First-principles data

r²SCAN+rVV10 run on monoclinic HfZrO4(10-2)/WC(11-20) interface (remark: this method missed its lab check) finished: static permittivity of the film's bulk crystal along the normal = 20.7, electronic permittivity of the film's bulk crystal along the normal = 4.86
r²SCAN+rVV10 run on YAlO3(001)/TiN(100) interface (remark: this method missed its lab check) finished: static permittivity of the film's bulk crystal along the normal = 17.1, electronic permittivity of the film's bulk crystal along the normal = 3.94
r²SCAN+rVV10 run on cubic HfO2(111) (distorted by relaxation)/Ir(111) interface (remark: this method missed its lab check) finished: static permittivity of the film's bulk crystal along the normal = 31.9, electronic permittivity of the film's bulk crystal along the normal = 4.93
r²SCAN+rVV10 run on R-3c Ga2O3(0001) on P-6m2 WC(11-20) (remark: this method missed its lab check) finished: static permittivity of the film's bulk crystal along the normal = 17.9, electronic permittivity of the film's bulk crystal along the normal = 3.95
r²SCAN+rVV10 run on P-3m1 La2O3(0001) on Fm-3m ZrN(100) (remark: this method missed its lab check) finished: static permittivity of the film's bulk crystal along the normal = 24.9, electronic permittivity of the film's bulk crystal along the normal = 4.42